According to DFT-PBEsol, NiTiGe (P-6m2) has a formation enthalpy of -0.66 eV/atom.